First-principles data

Task: estimate the G0W0@r²SCAN, with spin-orbit coupling where it matters, at 300 K result for CdSiAsP [Cc] (start: r²SCAN, carriers: holes).
Answer: p-type DOS effective mass m_d* at the G₀W₀ level 0.37 mₑ

Q: What does G0W0@r²SCAN, with spin-orbit coupling where it matters, at 300 K give for Ba2GeP2 [P21/c]?
A: The p-type DOS effective mass m_d* at the G₀W₀ level is 1.07 mₑ.